Calculated properties

| Crystal | Symmetry | Theory | Remark | Result |
|---|---|---|---|---|
| WPt3Cu2 | P4/mmm | DFT-PBEsol | - | cell volume 83.25 Å³; number of formula units Z 1 |
| Cs3OsO4 | No. 139 | DFT-r2SCAN | - | unit-cell volume 370.9 Å³; number of formula units Z 2 |
| AlGa3O6 | Cm | DFT-PBE | - | volume of the conventional unit cell 213.0 Å³; number of formula units Z 2; volume per atom 10.65 Å³ |
| InGa2B2P5 | R3m | DFT-r2SCAN | - | volume of the conventional unit cell (hexagonal axes, Z = 3) 531.9 Å³ |
| Cd4PbTe5 | No. 166 | DFT-PBEsol | - | volume of the unit cell (hexagonal axes) 843.7 Å³; number of formula units Z 3 |
| MgAl2As2 | No. 166 | DFT-r2SCAN | - | cell volume V (hexagonal axes) 321.1 Å³; number of formula units Z 3 |
| Tl2NiIrO6 | No. 12 | r2SCAN+U | - | unit cell volume 236.6 Å³; number of formula units Z 2 |
| Mg3Hf3Os2In2 | No. 123 | DFT-r2SCAN | - | volume of the conventional unit cell (10 atoms) 205.2 Å³ |
| zinc-blende ZnS | F-43m | DFT-r2SCAN | - | conventional cell volume (Z = 4) 156.4 Å³ |
| Ag2CuInS4 | No. 42 | DFT-r2SCAN | - | unit cell volume (32 atoms) 701.2 Å³; volume per atom 21.91 Å³ |
| Al2In2NPAs2 | No. 38 | DFT-r2SCAN | - | unit cell volume 682.6 Å³; number of formula units Z 4 |
| YZnGe | P-6m2 | DFT-r2SCAN | - | unit-cell volume 60.81 Å³; number of formula units Z 1 |
| La5Mg4Ag | P4/mmm | DFT-r2SCAN | - | cell volume (10 atoms) 306.9 Å³ |
| CdZn3S2Te2 | No. 35 | Stillinger-Weber (force field) | - | unit cell volume (16 atoms) 405.1 Å³ |
| MoCu | P4/mmm | PET-OMAD-S (machine-learned potential) | - | conventional cell volume 26.73 Å³; number of formula units Z 1 |
| Co3Cu | No. 59 | EAM (force field) | - | cell volume (Z = 2) 90.23 Å³ |
| Y2O2IBr | No. 12 | r2SCAN+rVV10 | - | unit cell volume 534.4 Å³; number of atoms in the cell 24 |
| HfNb3N2 | No. 99 | DFT-r2SCAN | - | unit-cell volume 81.98 Å³; number of atoms in the cell 6 |
| ScIn2AlO6 | No. 146 | DFT-PBE | - | volume of the conventional unit cell (hexagonal axes, 30 atoms) 350.8 Å³ |
| WPO4F | No. 15 | DFT-PBEsol | doubtful: the cells may be in different spin or electronic states, so their differences needn't come from the stated change | unit cell volume 372.4 Å³; number of formula units Z 4 |
| Ti3Ni3ZnSi2 | P-62m | DFT-r2SCAN | - | cell volume V 118.5 Å³; number of atoms in the cell 9 |
| NaGaH4 (sodium tetrahydrogallate) | No. 20 | DFT-r2SCAN | - | cell volume V (24 atoms) 312.2 Å³ |
| Sc2OsSn | No. 123 | DFT-r2SCAN | - | unit cell volume 79.60 Å³; number of atoms in the cell 4; volume per atom 19.90 Å³ |
| HfCuZn6 | No. 123 | DFT-r2SCAN | - | unit cell volume (Z = 1) 116.3 Å³ |